Calculated properties

AlAuHf (space group P-62m) was studied in DFT (r2SCAN), where its theoretical electronic band gap equals 0.0 eV.
Within r2SCAN+D3(BJ), PbH3BrClF (space group Pnma) (constrained to the SnH3BrClF lattice) is found to have a theoretical electronic band gap of 3.0 eV.
Within DFT-PBEsol, Mg2Zn2S3Te (space group R3m) (+1.5% biaxial strain in the (0001) plane, other dimensions held) is found to have a theoretical electronic band gap of 0.2 eV.
CrTi2N (space group R-3m) (constrained to the Zr2CrN lattice) was studied in optB86b-vdW+SOC, where its theoretical electronic band gap equals 0.0 eV.
Within DFT-PBEsol, CdSr4S5 (space group I4/m) is found to have a theoretical electronic band gap of 2.2 eV.
Within DFT-PBEsol, TiGeO4 (space group I-4m2) (+2% isotropic strain within the (001) plane) is found to have a theoretical electronic band gap of 2.4 eV.
lithium samarium molybdate (space group P1) was studied in hybrid DFT (HSE06) (remark: 4f levels left out), where its theoretical electronic band gap equals 4.9 eV.
In the lab, BiSCl (Pnma) shows a band gap of 1.89 eV (SbSI type). demicheleite-(Cl) (bismuth sulfide chloride) (lattice parameters and atomic positions from r2SCAN+rVV10) was studied in evGW0, where its theoretical electronic band gap equals 2.9 eV.
Within DD-RSH-CAM, Zn4S2SeTe (space group Pm) (uniaxial strain ∥ [100]: +1.6%) is found to have a theoretical electronic band gap of 2.3 eV.
Ca3Al2Te6 (space group R3) (-1% biaxial strain in the (0001) plane) was studied in vdW-DF3-opt2, where its theoretical electronic band gap equals 1.1 eV.
NbTl2CsS4 (space group I-42m) was studied in hybrid DFT (HSE06), where its theoretical electronic band gap equals 3.2 eV.
NiScNS (space group P4/mmm) was studied in PBEsol+DMFT, where its theoretical electronic band gap equals 0.0 eV.
Within hybrid DFT (HSE06), 2H-vanadium disulfide (space group P63/mmc) is found to have a theoretical electronic band gap of 0.6 eV.
Ga4InAlP4Sb2 (space group C2) was studied in hybrid DFT (HSE06), where its theoretical electronic band gap equals 1.2 eV.
Within PBEsol+SOC, FePdOTe (space group P4/nmm) (uniaxial strain ∥ [110]: -0.5%) is found to have a theoretical electronic band gap of 0.0 eV.
In the lab, GeBi2Te4 (R-3m) shows a band gap of 0.19 eV (trigonal). GeBi2Te4 (space group R-3m) was studied in DFT (LDA), where its theoretical electronic band gap equals 0.6 eV.
Experimentally, WC (Fm-3m) has a band gap of 0 eV (cubic, a metal, no gap). Within hybrid DFT (HSE06), tungsten carbide (space group Fm-3m) is found to have a theoretical electronic band gap of 0.0 eV.
TiCo2Al3 (space group P4/mmm) was studied in DFT (r2SCAN), where its theoretical electronic band gap equals 0.0 eV.
Within hybrid DFT (HSE06), La2Se5 (space group Cmcm) is found to have a theoretical electronic band gap of 0.0 eV.
Within hybrid DFT (HSE06), SnAlNaP2 (space group R3m) is found to have a theoretical electronic band gap of 1.4 eV.
Within hybrid DFT (HSE06), Rb4NaNBr2 (space group R-3m) is found to have a theoretical electronic band gap of 0.0 eV.
Ru3As2 (space group P21/m) was studied in r2SCAN+rVV10, where its theoretical electronic band gap equals 0.0 eV.
Fe2LiBr8 (space group P-1) was studied in r2SCAN+U+rVV10, where its theoretical electronic band gap equals 0.6 eV.
Within HISS, HfSnS3Se (space group Cm) is found to have a theoretical electronic band gap of 1.7 eV.
MgSO4·5H2O (space group P-1) was studied in hybrid DFT (HSE06), where its theoretical electronic band gap equals 7.4 eV.
Measurements on unstrained NbS2 (phase not stated) find a band gap of 0 eV (a metal, no gap). 1T-niobium disulphide (space group P-3m1) (uniaxial strain ∥ [1-100]: +2.4%) was studied in HSE06+D3(BJ), where its theoretical electronic band gap equals 0.0 eV.
AlYN2 (space group C2/m) was studied in DFT (r2SCAN), where its theoretical electronic band gap equals 1.3 eV.
NiY2O4 (space group I4/mmm) (constrained to the La2NiO4 lattice) was studied in DFT-PBEsol (remark: doubtful: the gap is so narrow that the bands may be crossed or inverted), where its theoretical electronic band gap equals 0.1 eV.
Within HSE12s, AlMgY2 (space group P4/mmm) is found to have a theoretical electronic band gap of 0.0 eV.
Within hybrid DFT (HSE06), a randomly mixed alloy of Si0.109Ge0.891 (space group Fd-3m) is found to have a theoretical electronic band gap of 0.9 eV.
Al6S2OSe6 (space group Imm2) was studied in hybrid DFT (HSE06), where its theoretical electronic band gap equals 3.8 eV.
PbMgP2O8 (space group C2/m) (constrained to the MgSnP2O8 lattice) was studied in B3PW91, where its theoretical electronic band gap equals 3.1 eV.